DFT results

r²SCAN+rVV10 predicts that Y2TaPdS6 in P21/c has a conventional cell volume of 393.4 Å³ and a number of atoms in the cell of 20. GGA-PBE gives inverse spinel SnMg2O4 in No. 74 a conventional cell volume (Z = 4) of 334.2 Å³. SevenNet-l3i5 (machine-learned potential) gives MgZnO2 in P-4m2 a conventional cell volume of 49.33 Å³ and a number of formula units Z of 1. GGA-PBEsol predicts that Pt2ScSi2 in No. 129 has a conventional cell volume of 159.4 Å³ and a number of atoms in the cell of 10. r2SCAN meta-GGA predicts that Hf3Zr2Ga3 in P63/mcm has a conventional cell volume (16 atoms) of 317.6 Å³. GGA-PBEsol predicts that Ta6W in No. 12 has a conventional cell volume (14 atoms) of 242.8 Å³. r2SCAN meta-GGA predicts that stannite Cu2CdSnSe4 in I-42m has a conventional cell volume (Z = 2) of 392.8 Å³. GGA-PBE predicts that K3NaCr2O8 in P-3m1 has a conventional cell volume of 233.8 Å³, a number of formula units Z of 1 and a volume per atom of 16.70 Å³. GGA-PBEsol gives Sc4BBrCl4 in C2/m a conventional cell volume (Z = 2) of 413.1 Å³. Stillinger-Weber (force field) gives Zn3STe2 in No. 21 a conventional cell volume of 610.9 Å³, a number of formula units Z of 4 and a volume per atom of 25.45 Å³. GGA-PBEsol gives Pd2Sb in No. 36 a conventional cell volume (24 atoms) of 411.0 Å³. GGA-PBE gives InTlK2 in No. 216 a conventional cell volume of 552.3 Å³, a number of formula units Z of 4 and a volume per atom of 34.52 Å³. r2SCAN meta-GGA predicts that SrZnO2 in P4/mmm has a conventional cell volume (4 atoms) of 55.40 Å³ and a volume per atom of 13.85 Å³. r2SCAN meta-GGA gives Ta8Sc in No. 139 a conventional cell volume (Z = 2) of 333.9 Å³. r2SCAN meta-GGA gives Mn3Li2B2O7 in No. 9 a conventional cell volume (Z = 4) of 529.2 Å³. HSE06 hybrid DFT predicts that AgLi4Lu in No. 191 has a conventional cell volume (6 atoms) of 118.2 Å³.